Calculated properties

| Formula | Space group | Case | Theory | Remark | ω_max(Γ) [cm^-1] |
|---|---|---|---|---|---|
| tetragonal CuIr | I41/amd | - | rev-vdW-DF2 | without LO-TO splitting | 226 |
| InAlO3 | R3c | -1% biaxial strain in the (10-10) plane | r²SCAN | without LO-TO splitting | 712 |
| monoclinic KLuW | - | - | B3LYP | without LO-TO splitting | 945 |
| ScIrNiIn | F-43m | - | HSE | without LO-TO splitting | 248 |
| Cd2SnSiBi4 | I-4 | - | SevenNet-l3i5 (machine-learned potential) | without LO-TO splitting | 252 |
| Mg2BeHgZn2Te6 | C2 | +2.25% shear strain between [100] and [010] | r²SCAN | without LO-TO splitting | 422 |
| VTi2SiC4 | P3m1 | - | GGA-PBEsol | without LO-TO splitting | 774 |
| monoclinic ordered Ca2AlGeAs0.5P0.5 | Pm | - | MACE-MPA-0 (machine-learned potential) | without LO-TO splitting | 345 |